First-principles data

In4Se3S [P3m1] was studied in LDA, where its volume of the unit cell equals 220.9 Å³, its number of formula units Z equals 1 and its volume per atom equals 27.61 Å³. PtTi3Si4 [Amm2] was studied in MACE-MPA-0 (machine-learned potential), where its conventional cell volume (16 atoms) equals 228.1 Å³ and its volume per atom equals 14.25 Å³.